First-principles data

We ran r2SCAN+rVV10 on Al2AsSb (No. 122) and found that its bulk-to-shear modulus ratio is 1.76, its longitudinal wave speed cL is 5.38 km s⁻¹, its transverse speed of sound is 3.06 km s⁻¹, its mean sound velocity vm is 3.40 km s⁻¹, its Debye temp. is 343 K and its minimum phonon thermal conductivity is 0.73 W/(m K).